Calculated properties

HfTiMo₂O₁₀ (hafnium titanium molybdenum oxide) (space group No. 2) (+2.4% uniaxial strain along [001]) was studied in r2SCAN+rVV10, where its cell volume per atom equals 14.6 A^3/atom.

Within r2SCAN, Pb₂CdBeSe₄ (lead cadmium beryllium selenide) (space group No. 156) is found to have a cell volume per atom of 29.7 A^3/atom.